Calculated properties

| Formula | Space group | Functional | Result |
|---|---|---|---|
| Sn4IrLi | I4/mcm | r²SCAN | solar absorptivity of a planar surface 41 %; quasi-static Q_LSPR (−ε_1/ε_2) at 250 nm 0.66; reflectance at 250 nm 59 %; light transmittance τ_v of a layer of thickness 10 nm under daylight illumination 16 % |
| hexagonal palladium monotelluride | - | PET-OMat-S (machine-learned potential) | wavenumber of the lowest-lying optical phonon at the Brillouin zone centre (negative if imaginary) 68.02 1/cm |